Calculated properties

SnNb2WO8 (No. 38) was studied in DFT (r2SCAN), where its density equals 6.39 g/cm³ and its cohesive energy equals 6.22 eV/atom.
Within BEEF-vdW, Ca3ZnO (No. 221) (+2% biaxial strain in the (110) plane) is found to have a volume of 24 Å³ per atom.
LaRhGa4Ge2 (P4/mmm) was studied in DFT (r2SCAN), where its interband ε2 (3 eV) equals 18 and its interband ε2 (5 eV) equals 8.7.
Within DFT (r2SCAN), Mg3Au2 (No. 164) is found to have a resistivity times mean free path along worst axis of 12.3 ×10⁻¹⁶ Ω m².
Within DFT (r2SCAN), Li2CeS3 (No. 15) is found to have a shear modulus of 23.9 GPa, a Young's modulus of 61.1 GPa, a Poisson ratio of 0.28, a density of 3.42 g/cm³, a hydrostatic bulk modulus of 44.9 GPa and a universal anisotropy index of 0.20.
Within DFT (r2SCAN), a Zr5Ge3 contact to ZnTe(001) is found to have an interface energy of 0.26 J/m².
Ta2PtSe7 (C2/m) was studied in r2SCAN+rVV10, where its formation energy equals -0.7 eV per atom.
η-Ti3Zn3O was studied in DFT (r2SCAN), where its interband ε2 (3 eV) equals 16 and its interband ε2 (5 eV) equals 9.4.
Within r2SCAN+rVV10, Sn4Te2SeS (No. 10) is found to have a bulk modulus of 52 GPa.
Within DFT (r2SCAN), Sr3Mg8Zn3 (No. 71) is found to have a mean Bader charge (Sr) of 1.28 e, a mean Bader charge (Mg) of 0.48 e and a mean Bader charge (Zn) of -2.56 e.
Within DFT (r2SCAN), Pd2CuAgAu4 (No. 123) is found to have an absorption of a small sphere in water (400 to 700 nm) of 23 μm²/μm³ and an absorption of a small sphere in water (700 to 1350 nm) of 5.7 μm²/μm³.
Sb6O13 (No. 44) was studied in DFT (r2SCAN), where its computed least direct gap equals 2.75 eV and its computed band gap with spin-orbit coupling equals 2.53 eV.